We ran r2SCAN meta-GGA on B2 nickel beryllide and found that its Ni RMS displacement per axis at 0 K is 0.038 Å and its Be RMS displacement per axis at 0 K is 0.064 Å.

When BaSrLaBiO6 (Pc) is calculated with r2SCAN meta-GGA, the Ba RMS displacement per axis at 0 K is 0.038 Å, the Sr RMS displacement per axis at 0 K is 0.038 Å, the La RMS displacement per axis at 0 K is 0.036 Å, the Bi RMS displacement per axis at 0 K is 0.027 Å and the O RMS displacement per axis at 0 K is 0.063 Å.

When La2NTeF (I-4m2) is calculated with r2SCAN meta-GGA, the La RMS displacement per axis at 0 K is 0.035 Å, the N RMS displacement per axis at 0 K is 0.059 Å, the Te RMS displacement per axis at 0 K is 0.042 Å and the F RMS displacement per axis at 0 K is 0.057 Å.

We ran r2SCAN meta-GGA on Ba4PtO6 (R-3c) and found that its Ba RMS displacement per axis at 0 K is 0.037 Å, its Pt RMS displacement per axis at 0 K is 0.027 Å and its O RMS displacement per axis at 0 K is 0.060 Å.

We ran r2SCAN meta-GGA on Rb2BeF4 (Pnma) and found that its Rb RMS displacement per axis at 0 K is 0.051 Å, its Be RMS displacement per axis at 0 K is 0.064 Å and its F RMS displacement per axis at 0 K is 0.074 Å.

When stillwellite-type strontium borophosphate is calculated with r2SCAN meta-GGA, the Sr RMS displacement per axis at 0 K is 0.041 Å, the B RMS displacement per axis at 0 K is 0.052 Å, the P RMS displacement per axis at 0 K is 0.040 Å and the O RMS displacement per axis at 0 K is 0.058 Å.

We ran r2SCAN meta-GGA on LaPt (Cmcm) and found that its La RMS displacement per axis at 0 K is 0.038 Å and its Pt RMS displacement per axis at 0 K is 0.037 Å.

When Ag4TeO5 (I4/m) is calculated with r2SCAN meta-GGA, the Ag RMS displacement per axis at 0 K is 0.045 Å, the Te RMS displacement per axis at 0 K is 0.030 Å and the O RMS displacement per axis at 0 K is 0.064 Å.

We ran r2SCAN meta-GGA on Si2BP (I-42d) and found that its Si RMS displacement per axis at 0 K is 0.045 Å, its B RMS displacement per axis at 0 K is 0.054 Å and its P RMS displacement per axis at 0 K is 0.043 Å.

When Na2PdO3 (C2/m) is calculated with r2SCAN meta-GGA, the Na RMS displacement per axis at 0 K is 0.059 Å, the Pd RMS displacement per axis at 0 K is 0.029 Å and the O RMS displacement per axis at 0 K is 0.053 Å.

When B2 YbCd is calculated with r2SCAN meta-GGA, the Yb RMS displacement per axis at 0 K is 0.038 Å and the Cd RMS displacement per axis at 0 K is 0.046 Å.

When ScSnTaO6 (P4_2nm) is calculated with r2SCAN meta-GGA, the Sc RMS displacement per axis at 0 K is 0.041 Å, the Sn RMS displacement per axis at 0 K is 0.030 Å, the Ta RMS displacement per axis at 0 K is 0.027 Å and the O RMS displacement per axis at 0 K is 0.054 Å.

We ran r2SCAN meta-GGA on La2Cu2O2SeS (P4mm) and found that its La RMS displacement per axis at 0 K is 0.033 Å, its Cu RMS displacement per axis at 0 K is 0.059 Å, its O RMS displacement per axis at 0 K is 0.056 Å, its Se RMS displacement per axis at 0 K is 0.043 Å and its S RMS displacement per axis at 0 K is 0.054 Å.

When ErAgW2O8 (C2/m) is calculated with r2SCAN meta-GGA, the Ag RMS displacement per axis at 0 K is 0.052 Å, the Er RMS displacement per axis at 0 K is 0.031 Å, the W RMS displacement per axis at 0 K is 0.028 Å and the O RMS displacement per axis at 0 K is 0.056 Å.

We ran r2SCAN meta-GGA on lithium nitridotungstate (Li6WN4) (P4_2/nmc) and found that its Li RMS displacement per axis at 0 K is 0.079 Å, its W RMS displacement per axis at 0 K is 0.026 Å and its N RMS displacement per axis at 0 K is 0.055 Å.

We ran r2SCAN meta-GGA on zinc aluminum sulfide (ZnAl2S4) (I-4) and found that its Zn RMS displacement per axis at 0 K is 0.048 Å, its Al RMS displacement per axis at 0 K is 0.052 Å and its S RMS displacement per axis at 0 K is 0.052 Å.